Computed values

Within r²SCAN, the (100) surface of W2GeSi3 in Pmma is found to have a work function Φ of 4.3 eV.
Within HSE, a (001) film of Au4Ag3In2 (about 8 Å thick (on the ordered crystal's own axes), with Sn for the outermost Ag) is found to have a work function Φ of 4.7 eV.
The (110) surface of LaPtAuGa2 in P4/nmm (8.7 Å film) was studied in DFT-LDA, where its work function Φ equals 4.2 eV.
Within GGA-PBEsol, the (11-20) CoCu3In6 surface in #156 (6.7 Å film) is found to have a work function Φ of 4.4 eV.